Task: estimate the r2SCAN meta-GGA result for Si2U (space group #141).
Answer: formation energy relative to the convex hull 11 meV per atom, cohesive energy Ec 5.35 eV atom⁻¹, N(EF) 0.68 per eV per atom, Sommerfeld constant without mass enhancement 4.83 mJ/(mol K²), ρ_calc 8.71 g/cc and formation energy with SOC -0.431 eV atom⁻¹
Experimentally, Si2U (I41/amd) has a density of 8.98 g/cm³ (α (θ), tetragonal) and a formation enthalpy of -129.7 kJ/mol (tetragonal, 298 K).

Task: estimate the r2SCAN meta-GGA result for Au2Pd3 (space group #11).
Answer: formation energy relative to the convex hull 34 meV per atom, cohesive energy Ec 3.88 eV atom⁻¹, N(EF) 1.13 per eV per atom, Sommerfeld constant without mass enhancement 13.30 mJ/(mol K²), ρ_calc 14.8 g/cc and formation energy with SOC -0.065 eV atom⁻¹

Q: What does PBEsol+DMFT give for CuSbTi (space group #139)?
A: The Sommerfeld coefficient γ is 4.611 mJ/(mol K²).

Task: estimate the r2SCAN meta-GGA result for AuIn3Ir (space group #3).
Answer: formation energy relative to the convex hull 106 meV per atom, cohesive energy Ec 3.73 eV atom⁻¹, N(EF) 0.33 per eV per atom, Sommerfeld constant without mass enhancement 3.85 mJ/(mol K²), ρ_calc 10.84 g/cc and formation energy with SOC -0.177 eV atom⁻¹

Task: estimate the DFT (PBEsol) result for Nb (space group #227).
Answer: lowest zone-center optical phonon frequency (negative if imaginary) 119.8 cm-1, average linear thermal expansion coefficient at 300 K 5.934 ppm/°C, Gruneisen gamma at 300 K 1.474, Cp at 300 K 24.42 J/(mol K) and entropy S at T = 298.15 K 34.04 J/(mol K)
As measured, Nb (Im-3m) has a Grüneisen parameter of 1.68, a heat capacity of 25.3 J/(mol K) (annealed) and a standard entropy of 8.73 cal/(mol K) (298.15 K). As measured, Nb (bcc, Im-3m) has a linear thermal expansion coefficient of 7.1 10⁻⁶/K (291 to 373 K, 99.92% pure).

Task: estimate the DFT (PBEsol) result for CSi3 (space group #157).
Answer: average linear thermal expansion coefficient at 300 K 2.497 ppm/°C, Gruneisen gamma at 300 K 0.518, Cp at 300 K 70.04 J/(mol K) and entropy S at T = 298.15 K 58.52 J/(mol K)

Task: estimate the r2SCAN meta-GGA result for Ge3Ni4TiY2 (space group #115).
Answer: formation energy relative to the convex hull 55 meV per atom, cohesive energy Ec 5.01 eV atom⁻¹, N(EF) 0.55 per eV per atom, Sommerfeld constant without mass enhancement 13.0 mJ/(mol K²) and ρ_calc 7.05 g/cc

Q: What does PBEsol+DMFT give for the (010) facet of AsMgNi2 (space group #63) (9.6 Å thick film)?
A: The Sommerfeld coefficient γ is 4.208 mJ/(mol K²).

Q: What does r2SCAN meta-GGA give for shortite C3Ca2Na2O9?
A: The isochoric molar heat capacity at 50 K is 43 J/(mol K), the isochoric molar heat capacity at 100 K is 133 J/(mol K), the isochoric molar heat capacity at 200 K is 219 J/(mol K), the isochoric molar heat capacity at 298 K is 262 J/(mol K), the isochoric molar heat capacity at 600 K is 334 J/(mol K) and the isochoric molar heat capacity at 1000 K is 370 J/(mol K).

Q: What does PBEsol+DMFT give for Co3CuO (space group #221)?
A: The Sommerfeld coefficient γ is 152.85 mJ/(mol K²).

Q: What does DFT (PBEsol) give for MoV (space group #65)?
A: The lowest zone-center optical phonon frequency (negative if imaginary) is 236.1 cm-1, the average linear thermal expansion coefficient at 300 K is 6.033 ppm/°C, the Gruneisen gamma at 300 K is 1.595, the Cp at 300 K is 46.94 J/(mol K) and the entropy S at T = 298.15 K is 52.76 J/(mol K).

Q: What does r2SCAN meta-GGA give for Ni3In with Al on 2 of 6 In sites?
A: The ΔV/V on formation from the elements is -10.9 %, the formation energy relative to the pure elements is -0.159 eV/atom and the E_hull (compound itself excluded from the hull) is 0.057 eV/atom.